Computed values

Task: estimate the HSE06 with spin–orbit coupling result for ScSbTe3 (Pnma).
Answer: Seebeck coefficient along a at zero doping and T = 600 K 201 uV/K, Seebeck coefficient along a at zero doping and T = 900 K 86 uV/K, Seebeck coefficient along b at zero doping and T = 600 K -257 uV/K, Seebeck coefficient along b at zero doping and T = 900 K -145 uV/K and Seebeck tensor component Scc at 900 K without doping -94 uV/K

Q: What does r²SCAN with spin–orbit coupling give for K2PtAs2 (Cmcm) (remark: The undoped crystal's own electrons and holes change the coefficient by 10 μV/K or more up to 10¹⁸ per cm³ at 300 K, up to 10²⁰ at 600 K and up to 10²⁰ at 900 K, and the second set's often at heavier doping and lower temperature too. Those values hang on the gap, and on giving electrons and holes the same relaxation time. r2SCAN usually makes a gap too narrow. HSE06 gives these bands a gap of 0.86 eV)?
A: The intrinsic S at 300 K is 105 uV/K, the intrinsic S at 600 K is 47 uV/K and the intrinsic S at 900 K is 24 uV/K.

Task: estimate the r²SCAN with spin–orbit coupling result for ZnAl4As4Se (R3m).
Answer: Seebeck coefficient along a at zero doping and T = 900 K -449 uV/K and Seebeck tensor component Scc at 900 K without doping -802 uV/K

Q: What does r²SCAN with spin–orbit coupling give for Dy3AlC (Pm-3m) (remark: The undoped crystal's own electrons and holes change the coefficient by 10 μV/K or more up to 10²⁰ per cm³ at 300 K, up to 10²¹ at 600 K and up to 10²¹ at 900 K, and the second set's often at heavier doping and lower temperature too. Those values, of which some even have their sign reversed, hang on the overlap, and on giving electrons and holes the same relaxation time. r2SCAN can close a real gap. In the DFT code and without spin-orbit coupling, HSE06 gives these bands no gap)?
A: The intrinsic S at 300 K is -30 uV/K, the intrinsic S at 600 K is -21 uV/K and the intrinsic S at 900 K is -18 uV/K.

Q: What does r²SCAN with spin–orbit coupling give for Sb4Se3 (R-3m) (remark: The undoped crystal's own electrons and holes change the coefficient by 10 μV/K or more up to 10²⁰ per cm³ at 300 K, up to 10²⁰ at 600 K and up to 10²⁰ at 900 K, and the second set's often at heavier doping and lower temperature too. Those values, of which some even have their sign reversed, hang on the overlap, and on giving electrons and holes the same relaxation time. r2SCAN can close a real gap. HSE06 gives these bands no gap)?
A: The intrinsic S at 300 K is 37 uV/K and the intrinsic S at 600 K is 26 uV/K.

Q: What does HSE06 with spin–orbit coupling give for Ag2In2TeSe3 (C2)?
A: The intrinsic S at 600 K is -538 uV/K and the intrinsic S at 900 K is -367 uV/K.

Q: What does HSE06 with spin–orbit coupling give for AlGeTe3 (P-31m)?
A: The Seebeck coefficient along a at zero doping and T = 900 K is -106 uV/K and the Seebeck tensor component Scc at 900 K without doping is -332 uV/K.

Task: estimate the r²SCAN with spin–orbit coupling result for delafossite CuRhO2 (R-3m) (remark: The undoped crystal's own electrons and holes change the coefficient by 10 μV/K or more up to 10¹⁹ per cm³ at 900 K, and the second set's often at heavier doping and lower temperature too. Those values, of which some even have their sign reversed, hang on the gap, and on giving electrons and holes the same relaxation time. r2SCAN usually makes a gap too narrow. HSE06 gives these bands a gap of 2.26 eV).
Answer: intrinsic S at 600 K -548 uV/K and intrinsic S at 900 K -390 uV/K

Q: What does HSE06 with spin–orbit coupling give for Cs2SnI6 (Fm-3m)?
A: The intrinsic S at 600 K is -316 uV/K and the intrinsic S at 900 K is -236 uV/K.

Task: estimate the r²SCAN with spin–orbit coupling result for CuAu-ordered Ga2AsP.
Answer: Seebeck coefficient along a at zero doping and T = 900 K -194 uV/K and Seebeck tensor component Scc at 900 K without doping -244 uV/K

Task: estimate the HSE06 with spin–orbit coupling result for PtSnSe4 (P2/m).
Answer: intrinsic Seebeck coefficient along the direction of highest electrical conductivity at 600 K 250 uV/K, intrinsic Seebeck coefficient along the direction of highest electrical conductivity at 900 K 148 uV/K, thermopower S at 600 K (undoped, direction of second-highest electrical conductivity) -276 uV/K, thermopower S at 900 K (undoped, direction of second-highest electrical conductivity) -263 uV/K, zero-doping Seebeck coefficient at 600 K in the third most conductive principal direction -13 uV/K and zero-doping Seebeck coefficient at 900 K in the third most conductive principal direction 41 uV/K

Task: estimate the r²SCAN with spin–orbit coupling result for Li2B2Se5 (C2/c).
Answer: intrinsic S at 900 K -397 uV/K

Q: What does r²SCAN with spin–orbit coupling give for Ba6AsP3 (R3) (remark: The undoped crystal's own electrons and holes change the coefficient by 10 μV/K or more up to 10¹⁸ per cm³ at 900 K, and the second set's often at heavier doping and lower temperature too. Those values hang on the gap, and on giving electrons and holes the same relaxation time. r2SCAN usually makes a gap too narrow. HSE06 gives these bands a gap of 1.43 eV)?
A: The intrinsic S at 900 K is -526 uV/K.

Q: What does HSE06 with spin–orbit coupling give for Na2AuAs (Cmcm)?
A: The intrinsic S at 600 K is -213 uV/K and the intrinsic S at 900 K is -178 uV/K.

Q: What does HSE06 with spin–orbit coupling give for CdAsP (I212121)?
A: The Seebeck coefficient along a at zero doping and T = 600 K is -530 uV/K, the Seebeck coefficient along a at zero doping and T = 900 K is -370 uV/K, the Seebeck coefficient along b at zero doping and T = 600 K is 18 uV/K, the Seebeck coefficient along b at zero doping and T = 900 K is -79 uV/K, the Seebeck tensor component Scc at 600 K without doping is -181 uV/K and the Seebeck tensor component Scc at 900 K without doping is -154 uV/K.